Computed values

Task: estimate the rSCAN result for neutral interstitial lithium in γ-Ge3N4 (Fd-3m, no. 227) (nitrogen-rich, 28 atoms/cell) (remark: doubtful: it includes the strain energy of another functional's geometry).
Answer: defect formation enthalpy ΔHf 2.82 eV

Q: What does GGA-PBE give for a neutral missing molybdenum atom in trigonal MoTaSSe3 (P3m1, no. 156) (24-atom supercell, referenced to the pure elements) (remark: doubtful: it includes the strain energy of another functional's geometry)?
A: The defect formation enthalpy ΔHf is 5.29 eV.

Q: What does SevenNet-l3i5 (machine-learned potential) give for a neutral missing carbon atom (site 7 of 7) in trigonal Sn2Si6C7Ge (P3m1, no. 156) (48-atom supercell, referenced to the pure elements)?
A: The defect formation enthalpy ΔHf is 2.92 eV.

Task: estimate the GGA-PBEsol result for a neutral missing yttrium atom (site 2 of 2) in trigonal ordered YSc1.5Al0.5N3 (P3m1, no. 156) (36-atom supercell, referenced to the pure elements) (remark: doubtful: it includes the strain energy of another functional's geometry).
Answer: defect formation enthalpy ΔHf 8.41 eV

Task: estimate the PW91 result for a neutral missing silicon atom (site 3 of 4) in orthorhombic NbTiSi4 (Amm2, no. 38) (30-atom supercell, referenced to the pure elements) (remark: doubtful: it includes the strain energy of another functional's geometry).
Answer: defect formation enthalpy ΔHf 0.34 eV

Q: What does r²SCAN give for a neutral aluminum-on-copper antisite defect (site 1 of 3) in η2-CuAl (C2/m, no. 12) (aluminum-rich, 30 atoms/cell)?
A: The defect formation enthalpy ΔHf is 0.48 eV.

Q: What does PET-OMAD-S (machine-learned potential) give for a neutral tungsten-on-selenium antisite defect in trigonal WNbS3Se (P3m1, no. 156) (24-atom supercell, referenced to the pure elements) (remark: doubtful: it includes the strain energy of another functional's geometry)?
A: The defect formation enthalpy ΔHf is 4.30 eV.

Task: estimate the GGA-PBEsol result for a neutral missing nitrogen atom (site 2 of 6) in orthorhombic Al3InSc2N6 (Amm2, no. 38) (24-atom supercell, referenced to the pure elements) (remark: doubtful: it includes the strain energy of another functional's geometry).
Answer: defect formation enthalpy ΔHf 3.01 eV